First-principles data

r2SCAN meta-GGA predicts that ZnMnGe (P4/nmm) has a unit cell volume of 94.56 Å³ and a number of formula units Z of 2. r2SCAN+rVV10 gives Pt₂Rh₇Nb₈Li₂ (I4/mmm) a cell volume V (Z = 2) of 582.2 Å³. DFT (PBEsol) predicts that Sn₂Ge₅Se₇ (R-3m) has a conventional cell volume (hexagonal axes) of 956.0 Å³ and a number of formula units Z of 3. PET-OMat-S (machine-learned potential) gives Co4PtAl5 (P4/mmm) a volume of the unit cell (10 atoms) of 122.3 Å³. r2SCAN+rVV10 predicts that TlGeTa2Te2 (P63/mmc) has a unit cell volume (12 atoms) of 301.4 Å³. DFT (PBEsol) predicts that Ti₄Si₂CN (P-3m1) has a unit-cell volume of 98.44 Å³ and a number of atoms in the cell of 8. DFT (PBEsol) predicts that Ga₄In₃N₇ (R3m) has a unit-cell volume (hexagonal axes) of 550.4 Å³ and a number of formula units Z of 3. r2SCAN meta-GGA gives Ge₄SSe₂Te (C2/m) a volume of the conventional unit cell of 362.5 Å³ and a number of formula units Z of 2. revTPSS predicts that InGaP2 (P3m1) has a volume of the unit cell (4 atoms) of 92.06 Å³. r2SCAN meta-GGA gives ZrCa₂O₃ (Immm) a unit cell volume (12 atoms) of 154.0 Å³. DFT-LDA predicts that GaAg₂Ca₃ (P4/mmm) has a unit cell volume (Z = 1) of 136.1 Å³. r2SCAN meta-GGA gives Al₄ZnMgS₈ (F-43m) a unit-cell volume (56 atoms) of 1029 Å³ and a volume per atom of 18.38 Å³. DFT-LDA predicts that LiCsTeBrCl₅ (P1) has a conventional cell volume (Z = 1) of 276.7 Å³. BLYP gives rhombohedral cesium germanium trichloride (R3m) (remark: it relaxed far from the starting structure) a cell volume (hexagonal axes, 15 atoms) of 598.6 Å³ and a volume per atom of 39.91 Å³. r2SCAN meta-GGA gives Ba5As2OSe (P4/mmm) a cell volume (9 atoms) of 312.2 Å³. GAM gives WPt2 (I4/mmm) a cell volume V (6 atoms) of 93.92 Å³ and a volume per atom of 15.65 Å³. r2SCAN meta-GGA predicts that Mg₂BaSi₂ (I4/mmm) has a volume of the unit cell (Z = 2) of 238.7 Å³. r2SCAN meta-GGA predicts that TiPtAl5 (P4/mmm) has a cell volume V (7 atoms) of 114.3 Å³ and a volume per atom of 16.33 Å³. rigid-ion Morse (force field) gives Ba2ZrTiO6 (Pmm2) (remark: doubtful) a unit cell volume (10 atoms) of 138.5 Å³. r2SCAN meta-GGA predicts that Hg4S3Te (Pmn21) has a cell volume V of 451.1 Å³ and a number of formula units Z of 2. MACE-MPA-0 (machine-learned potential) gives CuW (Pm-3m) a unit cell volume of 27.48 Å³ and a number of atoms in the cell of 2. HSE06 hybrid DFT predicts that Ir₅Cr (P-62m) has a cell volume V of 81.07 Å³ and a number of atoms in the cell of 6. r2SCAN+D3(BJ) predicts that p-chloranil (C₆Cl₄O₂) has a unit cell volume of 398.5 Å³ and a number of formula units Z of 2. optB88-vdW gives LuO₂ (C2/m) a volume of the conventional unit cell (Z = 4) of 147.1 Å³. DFT-LDA gives ordered Ge₀.₅Sn₀.₅O (P4mm) a unit-cell volume (4 atoms) of 58.64 Å³. r2SCAN meta-GGA gives Ta6WC7 (C2/m) a cell volume V (Z = 2) of 309.2 Å³. r2SCAN+rVV10 predicts that Sb2SeS2 (Pnma) has a unit cell volume of 525.4 Å³, a number of formula units Z of 4 and a volume per atom of 26.27 Å³. r2SCAN meta-GGA predicts that Mn₂LaP₂ (I4/mmm) has a cell volume (Z = 2) of 185.4 Å³. DFT (PBEsol) predicts that Hf₂ScLu₅N₈ (Immm) has a unit cell volume of 393.4 Å³ and a number of atoms in the cell of 32. DFT (PBE) gives Ni₆Mn₆C (Fd-3m) a unit cell volume (Z = 8) of 1206 Å³. r2SCAN+rVV10 predicts that Pd₂RhTh (Cmcm) has a unit cell volume of 569.6 Å³, a number of atoms in the cell of 32 and a volume per atom of 17.80 Å³. rev-vdW-DF2 gives SnSi₂CGe₂ (P3m1) a unit-cell volume (6 atoms) of 110.4 Å³.